Calculations on monoclinic KRbAuBr3I in Pm with PBEsol yield a lowest optical phonon at the zone centre (negative if imaginary) of 41.04 cm⁻¹.
With r²SCAN, we obtain for rhombohedral Sc2MgS in R-3m a unscreened plasma energy of free electrons of 3.16 eV, a plasmonic quality −ε1/ε2 at 633 nm of 0.02, a sunlight absorbed by an opaque piece of 45 %, a daylight through a 10 nm film of 28 % and a width of hyperbolic range of 0.00 eV.